According to GGA-PBEsol, maldonite (Au₂Bi) (remark: without LO-TO splitting) has a top zone-centre optical mode of 189 cm-1.